DFT results

Task: estimate the DFT-r2SCAN result for monoclinic Ca$_{3}$Cu$_{3}$Ga (C2/m).
Answer: resistivity times mean free path along worst axis 36.0 ×10⁻¹⁶ Ω m²

Q: What does DFT-r2SCAN give for tetragonal Ir$_{2}$ZnGa$_{2}$ (P4/mbm)?
A: The resistivity times mean free path along worst axis is 15.9 ×10⁻¹⁶ Ω m².

Task: estimate the DFT-r2SCAN result for tetragonal SrMgSn$_{3}$ (I$\bar{4}$m2).
Answer: resistivity times mean free path along worst axis 36.2 ×10⁻¹⁶ Ω m²

Q: What does DFT-r2SCAN give for trigonal Hf$_{2}$PdCu$_{3}$Al$_{2}$ (P3m1)?
A: The resistivity times mean free path along worst axis is 43.6 ×10⁻¹⁶ Ω m².

Task: estimate the DFT-r2SCAN result for rhombohedral La$_{3}$Ni$_{7}$Rh$_{2}$ (R$\bar{3}$m).
Answer: resistivity times mean free path along worst axis 24.1 ×10⁻¹⁶ Ω m² and spin polarisation of current 10 %

Task: estimate the DFT-r2SCAN result for Ag4ZnIn2 (C2/m).
Answer: resistivity times mean free path along worst axis 18.1 ×10⁻¹⁶ Ω m²

Task: estimate the DFT-r2SCAN result for tetragonal La$_{2}$Zn$_{3}$Ga$_{5}$ (P$\bar{4}$m2).
Answer: resistivity times mean free path along worst axis 33.5 ×10⁻¹⁶ Ω m²

Task: estimate the DFT-r2SCAN result for Y2NiRh4As3 (P-4m2).
Answer: resistivity times mean free path along worst axis 33.6 ×10⁻¹⁶ Ω m² and spin polarisation of current 29 %